* RhPdPtSb (space group P4/nmm): r2SCAN cell volume 127.4 Å³, number of atoms in the cell 8, volume per atom 15.93 Å³
* Lu$_3$SeS$_2$ (space group P$\bar{3}$m1): r2SCAN cell volume (6 atoms) 121.1 Å³
* Na$_3$Mn$_3$FeS$_8$ (space group R$\bar{3}$m): r2SCAN cell volume (hexagonal axes) 856.8 Å³, number of atoms in the cell 45, volume per atom 19.04 Å³
* NdBiO4 (space group C2/c): r2SCAN cell volume 342.0 Å³, number of formula units Z 4
* TiZr (space group I4/mmm): HISS cell volume 326.2 Å³, number of atoms in the cell 16
* Zr$_8$Co$_3$Cu (space group C222): PBEsol cell volume (Z = 2) 425.9 Å³
* NiMnF6 (space group I4/m): r2SCAN+U cell volume (Z = 2) 205.9 Å³, volume per atom 12.87 Å³
* Y$_4$As$_3$Sb (space group Cmmm): OFR2 cell volume 403.0 Å³, number of atoms in the cell 16
* La2MoO6 (space group I-42m): r2SCAN cell volume 298.1 Å³, number of formula units Z 2
* MgAl$_2$S$_4$ (space group I$\bar{4}$): r2SCANh cell volume 308.8 Å³, number of formula units Z 2
* InSb$_2$Se$_4$Br (space group C2/m): r2SCAN+D3 cell volume 886.7 Å³, number of formula units Z 4, volume per atom 27.71 Å³
* SrZrO$_3$ (space group Imma): PBE cell volume 284.2 Å³, number of formula units Z 4
* Sr5N2S2 (space group C2/m): SG4 cell volume 441.8 Å³, number of formula units Z 2
* Zn4Si (space group P-3m1): r2SCAN cell volume (Z = 3) 218.4 Å³
* HfMoO4F2 (space group Pmmm): PET-OMAD-S (machine-learned potential) cell volume (8 atoms) 123.7 Å³, volume per atom 15.46 Å³
* TiTaB$_2$ (space group I4$_1$md): r2SCAN cell volume (16 atoms) 173.9 Å³